Calculated properties

According to r2SCAN, Sr₂SnSe₃F₂ (Pnma) has a root-mean-square displacement of Sr along one axis at 298 K of 0.102 angstrom, a root-mean-square displacement of Sn along one axis at 298 K of 0.101 angstrom, a root-mean-square displacement of Se along one axis at 298 K of 0.116 angstrom and a root-mean-square displacement of F along one axis at 298 K of 0.111 angstrom.